First-principles data

Formula  Symmetry  Method  Remark  Total magnetic moment [μB/formula unit]
HfNiPdAl  P4/nmm, No. 129  r2SCAN meta-GGA  -  0.00
ScTi3Co3Pd9  P-3m1, No. 164  r2SCAN meta-GGA  the magnetic order is undecided  3.54
SrLaCu2O6  Fm-3m, No. 225  r2SCAN meta-GGA  -  0.00
inverse spinel MgGa2O4  Imma  r²SCAN+U  -  0.00